1. hexagonal NiRhCo2P2 in P-62m: DFT-PBE (remark: another spin order may be lower) magnetic moment per formula unit 0.85 μB
2. monoclinic Ta5N9H2 in C2/m: DFT (r2SCAN) magnetic moment per formula unit 0.00 μB
3. RbLu2AsS2 in P-3m1: DFT (r2SCAN) magnetic moment per formula unit 0.00 μB
4. monoclinic Ru4O9 in C2/c: DFT (r2SCAN) magnetic moment per formula unit 0.00 μB
5. rhombohedral PrKO2 in R-3m: DFT (LDA) (remark: other calculations of this phase find no net moment) magnetic moment per formula unit 2.0 μB
6. tetragonal Al4InN5 in I-4: r2SCAN+rVV10 magnetic moment per formula unit 0.00 μB
7. trigonal Al4Ni2CeGe2 in P-3m1: DFT (r2SCAN) (remark: the magnetic order is undecided) magnetic moment per formula unit 0.00 μB
8. orthorhombic RhMnAgO4 in Imma: DFT (r2SCAN) (remark: another spin order may be lower) magnetic moment per formula unit 3.00 μB
9. K6AsI3 in P21/c: DFT-PBE magnetic moment per formula unit 0.00 μB
10. Y3Ni2Ru4Sn5 in Immm: DFT (r2SCAN) magnetic moment per formula unit 0.00 μB
11. MgPd in P4/mmm: DFT (r2SCAN) magnetic moment per formula unit 0.00 μB
12. monoclinic Fe2P2O7·2H2O in P21/c: r2SCAN+U magnetic moment per formula unit 0.00 μB
13. trigonal K2HfB2O6 in P-3m1: DFT (r2SCAN) magnetic moment per formula unit 0.00 μB
14. Ca2RuO5 in P21/c: DFT (r2SCAN) magnetic moment per formula unit 0.00 μB
15. KYb3Si5 in Cmcm: r2SCAN+rVV10 (remark: the magnetic order is undecided) magnetic moment per formula unit 0.00 μB
16. LiInSeS in Pna21: r2SCAN+rVV10 magnetic moment per formula unit 0.00 μB
17. monoclinic CoLi6OF6 in C2/m: r2SCAN+U magnetic moment per formula unit 0.00 μB
18. tetragonal Pb2AlGaMn2 in P4mm: DFT (r2SCAN) (remark: another spin order may be lower) magnetic moment per formula unit 7.12 μB
19. triclinic H12CuSnN2O6 in P-1: r2SCAN+D3(BJ) (remark: other calculations of this phase find no net moment) magnetic moment per formula unit 1.00 μB
20. orthorhombic CoCrErSi2 in Cmme: DFT (r2SCAN) (remark: 4f moments left out; the magnetic order is undecided) magnetic moment per formula unit 0.33 μB
21. antiperovskite AlGd3C: DFT (r2SCAN) magnetic moment per formula unit 0.00 μB
22. tetragonal Al5Mn2V in I4/mmm: DFT-PBEsol magnetic moment per formula unit 4.06 μB
23. Ca2FeNbO6 in P1: DFT (r2SCAN) magnetic moment per formula unit 0.00 μB
24. orthorhombic Ga3Ho2Si in Pmm2: DFT (r2SCAN) (remark: 4f moments left out) magnetic moment per formula unit 0.00 μB
25. tetragonal PdPbF4 in I4/mcm: optB86b-vdW magnetic moment per formula unit 0.00 μB
26. Ba2Cu(PO4)2 in C2/m: r2SCAN+U magnetic moment per formula unit 0.00 μB
27. rhombohedral TaLi6Te4I3 in R3: DFT (r2SCAN) magnetic moment per formula unit 0.00 μB
28. monoclinic CrNaSe2 in C2/m: hybrid DFT (HSE06) (remark: not the ground state) magnetic moment per formula unit 0.00 μB
29. tetragonal RbNa2O2H in I4mm: DFT (r2SCAN) magnetic moment per formula unit 0.00 μB
30. triclinic Nb12Li7O24 in P-1: DFT (r2SCAN) (remark: the magnetic order is undecided) magnetic moment per formula unit 2.30 μB
31. RbLiWO4 in Pc: DFT (r2SCAN) magnetic moment per formula unit 0.00 μB
32. rhombohedral VSe2 in R3m: LDA+SOC (remark: other calculations of this phase find no net moment) magnetic moment per formula unit 0.71 μB